First-principles data

| crystal | symmetry | functional | result |
|---|---|---|---|
| Ti3InN | Pm-3m | SevenNet-0+D3(BJ) (machine-learned potential) | volume of the conventional unit cell (Z = 1) 71.42 Å³; volume per atom 14.28 Å³ |
| tetragonal PtNiGe2 | P4mm | DFT (PBEsol) | volume of the conventional unit cell (Z = 1) 57.55 Å³ |
| HfZr2B2 | C2/m | PET-OMAD-S (machine-learned potential) | volume of the conventional unit cell 166.6 Å³; number of formula units Z 2 |
| triclinic MgMo3Se4 | P1 | DFT (r2SCAN) | volume of the conventional unit cell 327.4 Å³; number of formula units Z 2 |
| Nb6PdGa | P-3 | DFT (PBEsol) | volume of the conventional unit cell (Z = 3) 402.8 Å³ |
| triclinic AlPS2Se2 | P1 | hybrid DFT (HSE06) | volume of the conventional unit cell (6 atoms) 150.9 Å³ |
| zinc-blende CdO | - | DFT (r2SCAN) | volume of the conventional unit cell (8 atoms) 132.2 Å³; volume per atom 16.52 Å³ |
| GdY3Te4I4 | Cmm2 | DFT (r2SCAN) | volume of the conventional unit cell (24 atoms) 972.0 Å³; volume per atom 40.50 Å³ |